Computed values

γ-InSe, +3% uniaxial strain along [0001], other dimensions held
functional: PBE+D3(BJ)
lowest optical phonon frequency at Γ (imaginary shown as negative): 37.63 cm-1

AuO₂Y (P6₃/mmc)
functional: GGA-PBEsol
lowest optical phonon frequency at Γ (imaginary shown as negative): 23.75 cm-1

cubic Cl₂Sr, +2% biaxial strain in the (001) plane
functional: PBE+D3(BJ)
lowest optical phonon frequency at Γ (imaginary shown as negative): 127.5 cm-1

Al₂Ru (I4/mmm), at 15 GPa
functional: LDA
lowest optical phonon frequency at Γ (imaginary shown as negative): 296.6 cm-1